NaKS2O7 (space group P-1) was studied in r²SCAN, where its calculated energy gap equals 6.29 eV. NiCo2Mo3Si3 (space group P3m1) (uniaxially strained by +1% along [1-100]) was studied in GGA-PBEsol, where its calculated energy gap equals 0.00 eV.